Pd2Se3 [Cmcm] by r²SCAN+rVV10 -> effective mass of holes in the a direction 0.26 m₀, hole eff. mass (b direction) 2.5 m₀, m*h,∥c 6.5 m₀
tetragonal Zn2Au4Ca [I4/mmm] by r2SCAN meta-GGA (remark: metallic, and in good metals electrons carry most of the heat) -> κe (Wiedemann–Franz, 300 K) 42 W m-1 K-1, B/G 5.24, longitudinal acoustic velocity 3.27 km/s, transverse sound velocity 1.28 km/s, mean sound velocity vm 1.45 km/s, Debye temperature θD 164 K, κ_min 0.47 W m-1 K-1
TiPdSi [Pnma], Zr substituting for Ti, 1 in 8 by AM05 -> calculated E_gap (HOMO-LUMO) 0.000 eV
orthorhombic SnSr2Se5 [P21212] by vdW-DF3-opt2 -> formation energy -1.2 eV per atom
monoclinic NpCr2Na2S6 [C2/m] by r2SCAN meta-GGA -> stiffness coefficient c46 6.0 GPa
monoclinic IrSnS [P21/c] by GW (G₀W₀@r²SCAN) -> calculated direct band gap 1.23 eV, quasi-particle pole strength at the valence band top 0.76, Z(CBM) 0.76, calculated band gap with SOC 0.57 eV, calculated direct band gap with SOC 1.09 eV
BaAgBiTe3 [P21/m] by r²SCAN + SOC (remark: The undoped crystal's own electrons and holes change the coefficient by 10 μV/K or more up to 10¹⁸ per cm³ at 300 K, up to 10¹⁹ at 600 K and up to 10²⁰ at 900 K, and the second set's often at heavier doping and lower temperature too. Those values, of which some even have their sign reversed, hang on the gap, and on giving electrons and holes the same relaxation time. r2SCAN usually makes a gap too narrow. HSE06 gives these bands a gap of 0.54 eV) -> σ/τ (undoped, best-conducting axis, 300 K) 0.032 ×10¹⁸ per Ω m s, σ/τ (undoped, best-conducting axis, 600 K) 1.2 ×10¹⁸ per Ω m s, σ/τ (undoped, best-conducting axis, 900 K) 4.5 ×10¹⁸ per Ω m s, second-largest principal value of intrinsic σ/τ at room temperature 0.0076 ×10¹⁸ per Ω m s, second-largest principal value of intrinsic σ/τ at 600 K 0.28 ×10¹⁸ per Ω m s, second-largest principal value of intrinsic σ/τ at 900 K 0.96 ×10¹⁸ per Ω m s
orthorhombic VSi2 [Cmcm] by r2SCAN meta-GGA -> formation energy -0.3 eV per atom [measured: VSi2 (hexagonal, P6222): formation enthalpy = -125.6 kJ/mol, or -0.4339 eV/atom]